Calculated properties

Cu2MnGaTe4 (I-42m) was studied in r2SCAN+rVV10, where its energy above hull equals 29 meV/atom, its cohesive energy equals 3.39 eV/atom, its states at Fermi level equals 0.35 per eV per atom, its unenhanced Sommerfeld coefficient equals 6.56 mJ/(mol K²), its density equals 5.84 g/cm³ and its formation energy with spin-orbit coupling equals -0.291 eV/atom. Within r2SCAN+rVV10, La6RhSe3S2 (C2/m) is found to have an energy above hull of 24 meV/atom, a cohesive energy of 5.85 eV/atom, a states at Fermi level of 0.55 per eV per atom, an unenhanced Sommerfeld coefficient of 15.5 mJ/(mol K²) and a density of 6.34 g/cm³. Co11Ni4 (P42/mnm) was studied in DFT-r2SCAN, where its energy above hull equals 84 meV/atom, its cohesive energy equals 4.64 eV/atom, its states at Fermi level equals 0.85 per eV per atom, its unenhanced Sommerfeld coefficient equals 30.0 mJ/(mol K²) and its density equals 9.03 g/cm³. Ag6PaCl12 (R-3) was studied in r2SCAN+rVV10, where its energy above hull equals 38 meV/atom, its cohesive energy equals 3.30 eV/atom, its states at Fermi level equals 0.48 per eV per atom, its unenhanced Sommerfeld coefficient equals 21.3 mJ/(mol K²), its density equals 4.67 g/cm³ and its formation energy with spin-orbit coupling equals -1.109 eV/atom. Within DFT-r2SCAN, Cu2InAlSeS3 (P1) is found to have an isochoric heat capacity (50 K) of 56.8 J/(mol K), an isochoric heat capacity (100 K) of 109.6 J/(mol K), an isochoric heat capacity (200 K) of 162.4 J/(mol K), an isochoric heat capacity (298 K) of 180.0 J/(mol K), an isochoric heat capacity (600 K) of 194.4 J/(mol K) and an isochoric heat capacity (1000 K) of 197.6 J/(mol K). Within DFT-r2SCAN, MgZrTeO6 (P-31c) is found to have a vibrational entropy (50 K) of 9.9 J/(mol K), a vibrational entropy (100 K) of 36.0 J/(mol K), a vibrational entropy (200 K) of 99.9 J/(mol K), a vibrational entropy (298 K) of 157.5 J/(mol K), a vibrational entropy (600 K) of 289.8 J/(mol K) and a vibrational entropy (1000 K) of 398.7 J/(mol K). Within r2SCAN+rVV10, melt-quenched amorphous Si13.3Nb10.1Ge8.2O68.4 (remark: a learned potential made the glass; the cells have voids) is found to have a vibrational entropy at 300 K of 2.08 k_B per atom and a zero-point energy of 87.1 meV/atom. Mn2Ni9Al (P4/mmm) was studied in DFT-r2SCAN, where its energy above hull equals 6 meV/atom, its cohesive energy equals 4.60 eV/atom, its states at Fermi level equals 0.52 per eV per atom, its unenhanced Sommerfeld coefficient equals 14.8 mJ/(mol K²) and its density equals 8.30 g/cm³. CrPd6Au5 (Immm) was studied in DFT-r2SCAN, where its energy above hull equals 9 meV/atom, its cohesive energy equals 3.90 eV/atom, its states at Fermi level equals 0.68 per eV per atom, its unenhanced Sommerfeld coefficient equals 19.3 mJ/(mol K²), its density equals 14.55 g/cm³ and its formation energy with spin-orbit coupling equals -0.137 eV/atom. FeCoAl2 (Fm-3m) (at p = 15 GPa) was studied in PBEsol+DMFT, where its electronic heat capacity coefficient γ equals 8.188 mJ/(mol K²). Within r2SCAN+rVV10, Ag4SiTe5 (I4) is found to have an energy above hull of 59 meV/atom, a cohesive energy of 3.02 eV/atom, a states at Fermi level of 0.35 per eV per atom, an unenhanced Sommerfeld coefficient of 8.2 mJ/(mol K²), a density of 7.44 g/cm³ and a formation energy with spin-orbit coupling of -0.015 eV/atom. Within DFT-r2SCAN, HfTiNbRh (P4mm) is found to have an energy above hull of 65 meV/atom, a cohesive energy of 6.17 eV/atom, a states at Fermi level of 1.05 per eV per atom, an unenhanced Sommerfeld coefficient of 9.92 mJ/(mol K²), a density of 10.17 g/cm³ and a formation energy with spin-orbit coupling of -0.440 eV/atom. Within DFT-r2SCAN, Y3FeZn (C2/m) is found to have an energy above hull of 92 meV/atom, a cohesive energy of 3.78 eV/atom, a states at Fermi level of 0.73 per eV per atom, an unenhanced Sommerfeld coefficient of 8.60 mJ/(mol K²) and a density of 5.14 g/cm³. Within r2SCAN, harmonic, Sc17B36Sb (R-3m) is found to have a ratio of the lowest phonon gap's upper edge to its lower (1 if there is no gap) by r2SCAN of 1, a zero-point energy by r2SCAN of 89.9 meV per atom and a vibrational entropy at 298 K by r2SCAN of 632 J/(mol K). Within PBEsol+DMFT, TiNb2Ge2 (P4/mbm) is found to have an electronic heat capacity coefficient γ of 3.950 mJ/(mol K²). MnAg2Au6 (C2/m) was studied in DFT-r2SCAN, where its energy above hull equals 6 meV/atom, its cohesive energy equals 3.42 eV/atom, its states at Fermi level equals 0.27 per eV per atom, its unenhanced Sommerfeld coefficient equals 5.85 mJ/(mol K²), its density equals 15.56 g/cm³ and its formation energy with spin-orbit coupling equals -0.144 eV/atom. Fe3Pt12Cu (P4/mmm) was studied in DFT-r2SCAN, where its energy above hull equals 3 meV/atom, its cohesive energy equals 5.64 eV/atom, its states at Fermi level equals 0.71 per eV per atom, its unenhanced Sommerfeld coefficient equals 26.7 mJ/(mol K²), its density equals 18.26 g/cm³ and its formation energy with spin-orbit coupling equals -0.240 eV/atom. Y2Ga3Si2 (C2/m) was studied in DFT-r2SCAN, where its energy above hull equals 82 meV/atom, its cohesive energy equals 4.30 eV/atom, its states at Fermi level equals 0.25 per eV per atom, its unenhanced Sommerfeld coefficient equals 4.06 mJ/(mol K²) and its density equals 5.49 g/cm³. RbSrMg4 (F-43m) was studied in DFT-PBEsol, where its lowest optical phonon at the zone centre (negative if imaginary) equals 91.09 cm⁻¹, its mean linear thermal expansion coefficient at 300 K equals 27.05 10⁻⁶/K, its mean Grüneisen parameter at 300 K equals 1.368, its heat capacity at constant pressure at 300 K equals 153.54 J/(mol K) and its entropy at 298.15 K equals 251.88 J/(mol K). LaIrPtIn5 (Imm2) was studied in DFT-r2SCAN, where its energy above hull equals 45 meV/atom, its cohesive energy equals 4.17 eV/atom, its states at Fermi level equals 0.29 per eV per atom, its unenhanced Sommerfeld coefficient equals 5.36 mJ/(mol K²), its density equals 10.01 g/cm³ and its formation energy with spin-orbit coupling equals -0.567 eV/atom. Hg4OF6 (P63mc) was studied in DFT-r2SCAN, where its vibrational entropy (50 K) equals 64 J/(mol K), its vibrational entropy (100 K) equals 154 J/(mol K), its vibrational entropy (200 K) equals 293 J/(mol K), its vibrational entropy (298 K) equals 388 J/(mol K), its vibrational entropy (600 K) equals 570 J/(mol K) and its vibrational entropy (1000 K) equals 708 J/(mol K). Within a learned potential, quasi-harmonic to first order, at constant pressure, without any electrons' part, on a structure that the potential relaxed and DFT didn't, La4BiTe3 (I4/mmm) is found to have a heat capacity at constant pressure at 300 K by a learned potential of 198.4 J/(mol K). Within PBEsol+DMFT, BaRh2In (R-3m) is found to have an electronic heat capacity coefficient γ of 10.612 mJ/(mol K²). Within DFT-r2SCAN, Nb2V5W4 (P-1) is found to have an energy above hull of 80 meV/atom, a cohesive energy of 6.20 eV/atom, a states at Fermi level of 1.00 per eV per atom, an unenhanced Sommerfeld coefficient of 26.1 mJ/(mol K²), a density of 11.76 g/cm³ and a formation energy with spin-orbit coupling of -0.002 eV/atom. Within r2SCAN+rVV10, Lu(OH)2Cl (Pnma) is found to have a vibrational entropy (50 K) of 9.0 J/(mol K), a vibrational entropy (100 K) of 29.4 J/(mol K), a vibrational entropy (200 K) of 71.4 J/(mol K), a vibrational entropy (298 K) of 106.8 J/(mol K), a vibrational entropy (600 K) of 184.2 J/(mol K) and a vibrational entropy (1000 K) of 248.4 J/(mol K). Y2Pt4InSn3 (P-4m2) was studied in DFT-r2SCAN, where its energy above hull equals 119 meV/atom, its cohesive energy equals 5.16 eV/atom, its states at Fermi level equals 0.48 per eV per atom, its unenhanced Sommerfeld coefficient equals 11.3 mJ/(mol K²), its density equals 10.94 g/cm³ and its formation energy with spin-orbit coupling equals -0.817 eV/atom. Cs4TlAg3F12 (Im-3m) was studied in DFT-r2SCAN, where its energy above hull equals 5 meV/atom, its cohesive energy equals 3.40 eV/atom, its states at Fermi level equals 0.15 per eV per atom, its unenhanced Sommerfeld coefficient equals 7.2 mJ/(mol K²), its density equals 5.88 g/cm³ and its formation energy with spin-orbit coupling equals -2.192 eV/atom. Within DFT-r2SCAN, Mg3PdZn8 (R3m) is found to have an energy above hull of 34 meV/atom, a cohesive energy of 1.97 eV/atom, a states at Fermi level of 0.27 per eV per atom, an unenhanced Sommerfeld coefficient of 7.7 mJ/(mol K²) and a density of 6.36 g/cm³. BaPtIn6 (P4/mmm) was studied in DFT-r2SCAN, where its energy above hull equals 18 meV/atom, its cohesive energy equals 3.29 eV/atom, its states at Fermi level equals 0.31 per eV per atom, its unenhanced Sommerfeld coefficient equals 5.76 mJ/(mol K²), its density equals 8.00 g/cm³ and its formation energy with spin-orbit coupling equals -0.527 eV/atom. VO2 (P-1) was studied in r2SCAN+U, where its isochoric heat capacity (50 K) equals 5.1 J/(mol K), its isochoric heat capacity (100 K) equals 18.0 J/(mol K), its isochoric heat capacity (200 K) equals 41.1 J/(mol K), its isochoric heat capacity (298 K) equals 54.3 J/(mol K), its isochoric heat capacity (600 K) equals 68.4 J/(mol K) and its isochoric heat capacity (1000 K) equals 72.3 J/(mol K). As measured, V2O4 (P21/c) has a heat capacity of 115.4 J/(mol K) (298.15 K). HfVSe2Te2 (P-6m2) (on the lattice of HfMoSe2Te2) was studied in PBEsol+DMFT, where its electronic heat capacity coefficient γ equals 24.984 mJ/(mol K²). Within DFT-r2SCAN, Ba2PtCuZn6 (R-3m) is found to have an energy above hull of 34 meV/atom, a cohesive energy of 2.59 eV/atom, a states at Fermi level of 0.52 per eV per atom, an unenhanced Sommerfeld coefficient of 12.2 mJ/(mol K²), a density of 7.05 g/cm³ and a formation energy with spin-orbit coupling of -0.342 eV/atom.